Mg5Pt2 in Ibam / r2SCAN meta-GGA / Fermi-level density of states g(EF) in the presence of SOC 0.39 per eV per atom / atomisation energy per atom including spin-orbit effects 3.33 eV per atom
NbHf2Te2 in I4/mmm / r2SCAN+rVV10 / Fermi-level density of states g(EF) in the presence of SOC 0.44 per eV per atom
Cu6Ag6Sb4SeS12 in I-43m / r2SCAN meta-GGA / Fermi-level density of states g(EF) in the presence of SOC 0.50 per eV per atom
InZn2Au4Mg in R-3m / r2SCAN meta-GGA / Fermi-level density of states g(EF) in the presence of SOC 0.26 per eV per atom
Mn2USi2 in I4/mmm / r2SCAN meta-GGA / Fermi-level density of states g(EF) in the presence of SOC 0.51 per eV per atom
AlAuMgCa in Cmc21 / r2SCAN meta-GGA / Fermi-level density of states g(EF) in the presence of SOC 0.40 per eV per atom
NiTaTi in Fddd / r2SCAN meta-GGA / Fermi-level density of states g(EF) in the presence of SOC 0.88 per eV per atom / atomisation energy per atom including spin-orbit effects 5.83 eV per atom
Au2PdMg3Y3 in P-62m / r2SCAN meta-GGA / Fermi-level density of states g(EF) in the presence of SOC 0.80 per eV per atom
Au9Mg3Ca2 in C222 / r2SCAN meta-GGA / Fermi-level density of states g(EF) in the presence of SOC 0.26 per eV per atom
PtAgSr3O6 in R-3c / r2SCAN meta-GGA / Fermi-level density of states g(EF) in the presence of SOC 0.44 per eV per atom
RuHfSi in P-62m / r2SCAN meta-GGA / Fermi-level density of states g(EF) in the presence of SOC 0.39 per eV per atom / atomisation energy per atom including spin-orbit effects 6.58 eV per atom
Sn2Cu4Ba in I4/mcm / r2SCAN meta-GGA / Fermi-level density of states g(EF) in the presence of SOC 0.33 per eV per atom
InCu2Pt5Ca2 in P4/mbm / r2SCAN meta-GGA / Fermi-level density of states g(EF) in the presence of SOC 0.41 per eV per atom
Au2Cu5Pt2 in C2/m / r2SCAN meta-GGA / Fermi-level density of states g(EF) in the presence of SOC 0.29 per eV per atom
Mn2MgTe4 in Fd-3m / r2SCAN+rVV10 / Fermi-level density of states g(EF) in the presence of SOC 0.41 per eV per atom
Ta3W2Mo3 in Pmmm / r2SCAN meta-GGA / Fermi-level density of states g(EF) in the presence of SOC 0.45 per eV per atom
Sn4Mg7Sr3 in C2/m / r2SCAN meta-GGA / Fermi-level density of states g(EF) in the presence of SOC 0.30 per eV per atom
Y6Ru5Pt in Immm / r2SCAN meta-GGA / Fermi-level density of states g(EF) in the presence of SOC 0.51 per eV per atom / atomisation energy per atom including spin-orbit effects 5.49 eV per atom
AgNpI6 in C2/m / r2SCAN+rVV10 / Fermi-level density of states g(EF) in the presence of SOC 0.35 per eV per atom
InCu2Te3 in Cc / r2SCAN+rVV10 / Fermi-level density of states g(EF) in the presence of SOC 0.39 per eV per atom
Al2Au3Cu in Imma / r2SCAN meta-GGA / Fermi-level density of states g(EF) in the presence of SOC 0.23 per eV per atom
Sc8Ta in I4/mmm / r2SCAN meta-GGA / Fermi-level density of states g(EF) in the presence of SOC 1.15 per eV per atom / atomisation energy per atom including spin-orbit effects 4.28 eV per atom
Zr2Pt4AlSi3 in P-4m2 / r2SCAN meta-GGA / Fermi-level density of states g(EF) in the presence of SOC 0.24 per eV per atom / atomisation energy per atom including spin-orbit effects 5.95 eV per atom
CoU in I213 / r2SCAN meta-GGA / Fermi-level density of states g(EF) in the presence of SOC 1.24 per eV per atom